Computed values

According to r2SCAN, As1 Cs1 Zn1 (space group Imma) has a cell volume V (Z = 4) of 415.8 Å³.
At the PBEsol level, Ag1 Sn1 (space group P2₁/m) shows a unit cell volume of 84.98 Å³, a number of formula units Z of 2 and a volume per atom of 21.24 Å³.
At the r2SCAN level, Hg1 La3 O2 (space group Immm) shows a unit cell volume of 281.6 Å³, a number of formula units Z of 2 and a volume per atom of 23.47 Å³.
At the r2SCAN+U+rVV10 level, ordered MnSn₀.₅Si₀.₅O₃ (space group P2₁/c) shows a unit-cell volume of 479.6 Å³, a number of atoms in the cell of 40 and a volume per atom of 11.99 Å³.
At the r2SCAN+rVV10 level, Cl4 Hg1 Sn1 (space group C2/c) shows a cell volume of 675.8 Å³ and a number of formula units Z of 4.
At the GFN1-xTB (tight binding) level, rock-salt InN (space group Fm-3m) shows a unit cell volume (Z = 4) of 114.6 Å³ and a volume per atom of 14.33 Å³.
At the bond-order (force field) level, wurtzite CdTe (space group P6₃mc) shows a volume of the conventional unit cell (Z = 2) of 136.3 Å³ and a volume per atom of 34.08 Å³.
According to r2SCAN+rVV10, Na2 P5 Th4 (space group P3̄m1) has a cell volume (11 atoms) of 270.4 Å³ and a volume per atom of 24.58 Å³.
According to r2SCAN, Li2 Sn2 Sr1 Te4 (space group R3̄m) has a cell volume (hexagonal axes) of 835.4 Å³ and a number of atoms in the cell of 27.
According to rMS-RPBEl, As2 Br1 Ca4 H1 (space group R3̄m) has a unit cell volume (hexagonal axes) of 655.1 Å³ and a number of atoms in the cell of 24.
According to r2SCAN-L, Al1 Nb1 Rh1 Ru1 (space group I4̄m2) has a unit cell volume (8 atoms) of 119.1 Å³.
At the PBEsol level, Al1 C2 Nb3 (space group P6₃/mmc) shows a volume of the conventional unit cell (12 atoms) of 158.0 Å³.
At the PBE level, Ir1 O4 Ti1 (space group Pmmm) shows a cell volume (12 atoms) of 130.3 Å³ and a volume per atom of 10.86 Å³.
At the HSE06 level, Cs2HgSiSe4 (space group I-4) shows a unit-cell volume (16 atoms) of 548.5 Å³.
According to r2SCAN, Ag1 Al8 Pd2 (space group C2/m) has a unit cell volume of 351.8 Å³ and a number of formula units Z of 2.
According to PBE+D3, layered hexagonal AlN (space group P6₃/mmc) has a conventional cell volume of 39.38 Å³ and a number of atoms in the cell of 4.